DFT results

formula	system	theory	formation energy with Fermi level at valence band top (charge +1) [eV]	formation energy with Fermi level at valence band top (charge 0) [eV]	formation energy with Fermi level at valence band top (charge -2) [eV]	formation energy with Fermi level at valence band top (charge -3) [eV]
CuPt-type In0.5Ga0.5P	gallium-site vacancy (V_Ga), at the allowed chemical potentials that minimize its formation energy	r2SCAN with HSE06 band edges	1.95	2.76	4.81	5.61